crystal & symmetry & functional & calculated density [g cm⁻³] & energy relative to the most stable decomposition products [meV per atom] & cohesive energy [eV atom⁻¹] & electronic density of states at the Fermi level N(EF) [per eV per atom] \\
\hline
LuScSe2 & P4/mmm & DFT (r2SCAN) & 7.36 & 41 & 5.13 & 0.55 \\